Compound & Space group & Case & Method & Remark & Result \\
\hline
monoclinic K$_2$MgV$_3$F$_{12}$ & C2/m & - & hybrid DFT (HSE06) & - & calculated band gap in one spin channel 7.99 eV \\
triclinic Mg$_2$ZnCdO$_4$ & P1 & P1 ordered phase & hybrid DFT (HSE06) & - & calculated E$_{gap}$ 3.27 eV \\
HfMo2 on AlGaAs2(001) & - & - & r2SCAN with HSE06 band edges & this method failed its lab check & Schottky barrier height for electrons 0.73 eV; Schottky barrier height for holes 1.01 eV \\
monoclinic AgIrF$_5$ & C2/c & - & r2SCAN shifted to the HSE06 gap & - & refractive index n (λ → ∞) 1.88; electronic dielectric constant 3.55; real refractive index (589 nm) 2.57; long-wavelength Δn 0.166; Δn at 589 nm 1.010; photon energy hν at the 1 per micron onset of direct absorption 2.07 eV \\
Ba2ZnGe2O7 & P-421m & - & DFT (r2SCAN) & - & powder d$_{eff}$ 0.07 pm/V; largest second-harmonic generation d coefficient for all-parallel polarisations 0.09 pm/V; Miller's delta 0.007 pm/V \\
monoclinic Cu$_3$Ag$_2$Au$_2$ & C2/m & - & DFT (r2SCAN) & - & density of states at the Fermi level with spin-orbit coupling 0.27 per eV per atom \\
monoclinic CaMgSi$_2$O$_6$ & C2/c & antisite Si on the Mg sublattice (SiMg) & r2SCAN with HSE06 band edges & further charges may be stable & photoluminescence linewidth at 300 K for recombination of a valence-band hole with the defect in charge state +1 1.04 eV \\
orthorhombic SnSTe & I2$_1$2$_1$2$_1$ & uniaxial strain ε = -3% along [100] & DFT (LDA) & doubtful: it relaxed to a cell whose proportions differ from the given one's by over 8%; without LO-TO splitting & maximum zone-center phonon frequency (no LO-TO splitting) 318 cm^-1 \\
rhombohedral Na$_3$Li(SO$_4$)$_2$·6H$_2$O & R3c & - & rev-vdW-DF2 & - & elastic stiffness c33 56.8 GPa; elastic stiffness c44 14.6 GPa; elastic stiffness c66 17.1 GPa \\
hexagonal Li$_2$O$_2$ & P-62m & element: Li & harmonic phonons in HSE06 (as a correction to r2SCAN's) & - & rms vibrational amplitude of lithium along a single axis at 0 K with the HSE06 hybrid functional 0.0834 Å; rms vibrational amplitude of lithium along a single axis at 298 K with the HSE06 hybrid functional 0.111 Å \\
orthorhombic ScNiGa$_2$ & Cmcm & - & DFT (r2SCAN) & - & resistivity ρ$_a$ at T = 300 K 14 μΩ·cm; b-axis resistivity at 300 K 23 μΩ·cm; c-axis resistivity at 300 K 25 μΩ·cm \\
monoclinic RbV$_5$S$_8$ & Cm & - & hybrid DFT (HSE06) & - & calculated E$_{gap}$ 1.38 eV \\
pyrochlore Bi$_2$Sn$_2$O$_7$ & Fd-3m & conduction electrons & HSE06+SOC & - & peak thermoelectric power factor per relaxation time at 300 K 5.8 ×10¹⁰ W/(m K² s); peak thermoelectric power factor per relaxation time at 600 K 13 ×10¹⁰ W/(m K² s); peak thermoelectric power factor per relaxation time at 900 K 21 ×10¹⁰ W/(m K² s) \\
Cr2GeVTe6 & R3 & - & r2SCAN+rVV10 & - & electric field gradient V$_{zz}$ at Ge 1.20 ×10²¹ V/m²; electric field gradient asymmetry η at the germanium nucleus 0.00; unsigned quadrupole coupling constant (QCC) of Ge 5.70 MHz; highest Ge NQR frequency 0.951 MHz; electric field gradient V$_{zz}$ at V 4.60 ×10²¹ V/m²; electric field gradient asymmetry η at the vanadium nucleus 0.00 \\
orthorhombic WAlGe & F222 & - & DFT (r2SCAN) & - & average W Bader charge -0.99 e; average Al Bader charge 1.70 e; average Ge Bader charge -0.71 e \\
tetragonal Ba$_2$PtZnN & P4/mmm & - & DFT-PBEsol & - & elastic stiffness c33 254.8 GPa; elastic stiffness c44 22.20 GPa; Poisson's ratio (Voigt–Reuss–Hill average) 0.302; aggregate compressional wave velocity V$_P$ 3.630 km/s; transverse sound velocity v$_t$ of the polycrystalline aggregate 1.932 km/s; elastic-constant Debye temperature T$_D$ 220.1 K \\
orthorhombic CrVO$_4$ & Imma & - & r2SCAN+U shifted to the HSE06 gap & - & index of refraction for a-polarized light (589 nm) 2.88; refractive index along the b axis at 589 nm 2.81; refractive index n in the crystallographic c direction at λ = 589 nm 2.49 \\
HfSiTe4 & Cmc21 & - & r2SCAN+rVV10 & - & bulk modulus 30 GPa \\
TiN(001) on ScPO4(100) (zircon structure) & - & - & r2SCAN+rVV10 with HSE06 band edges & - & Schottky barrier height for electrons 1.14 eV \\
orthorhombic Ca$_3$Sn$_2$O$_7$ & Cmc2$_1$ & at 300 kelvin & DFT (r2SCAN) & - & frequency below which phonons contribute 50% of κ$_L$ in 100 nm grains 81 cm^-1; frequency below which phonons contribute 90% of κ$_L$ in 100 nm grains 278 cm^-1 \\
Co3Ni3Pt & P63/m & - & DFT (r2SCAN) & - & electric field gradient V$_{zz}$ at Co -1.89 ×10²¹ V/m²; electric field gradient asymmetry η at the cobalt nucleus 0.53; unsigned quadrupole coupling constant (QCC) of Co 19.2 MHz; highest Co NQR frequency 3.99 MHz; electric field gradient V$_{zz}$ at Ni -1.32 ×10²¹ V/m² \\
tetragonal HfNbAg & P4/nmm & (100)-oriented surface, 6.8 Å thick layer & HSEsol & - & work function 3.71 eV \\
fcc Pt(111)/tetragonal Ta$_5$Ge$_3$(101) junction & - & - & r2SCAN+rVV10 & - & separation work 5.39 J m⁻²; shortest interatomic distance across the interface 2.48 Å; work function of Pt minus that of Ta$_5$Ge$_3$ 1.81 eV \\
triclinic C$_{32}$H$_{20}$CrF$_{10}$O$_4$P$_2$ & P-1 & - & r2SCAN+rVV10 & - & average Cr Bader charge 1.10 e; average H Bader charge 0.07 e; average C Bader charge 0.18 e; average P Bader charge 1.65 e; average O Bader charge -1.21 e; average F Bader charge -0.67 e \\
Cs2Pu3RuO12 & C2/m & - & hybrid DFT (HSE06) & - & calculated E$_{gap}$ 1.79 eV \\
monoclinic BaRhPtBi$_2$ & P2$_1$/m & - & r2SCAN+rVV10 & - & ΔH$_f$ -0.61 eV/atom \\
hexagonal Hf$_5$Ge$_3$B & P6$_3$/mcm & - & DFT-PBEsol & - & magnetic moment 0.00 μB per atom \\
fergusonite LuTaO$_4$ & C2/c & O-site H (HO) (3-fold site), 12.5% H-doped & DFT (r2SCAN) & - & a 6.730 Å; b 10.77 Å; cell parameter along the c axis 5.057 Å; avg. dopant–NN distance 1.878 Å; lattice volume change on a per-atom basis -0.908 % \\
tetragonal HfPdCoSi$_2$ & I-4m2 & - & LAK & - & average volume per atom 14.7 Å^3/atom \\
monoclinic Ba$_4$RhIn & C2/c & - & DFT (r2SCAN) & elastically unstable & elastic tensor component C$_{11}$ 37.7 GPa; elastic tensor component C$_{12}$ 13.0 GPa; elastic tensor component C$_{13}$ 16.0 GPa; elastic tensor component C$_{22}$ 38.3 GPa; elastic tensor component C$_{23}$ 10.0 GPa; elastic tensor component C$_{33}$ 16.8 GPa \\
LuOBr & - & 2D sheet, bilayer, 180° twist, Br on top of O & r2SCAN+D4 & - & calculated min. direct gap 4.477 eV \\
cubic ZrCoRhGa & F-43m & - & DFT (r2SCAN) & - & bulk modulus 175 GPa \\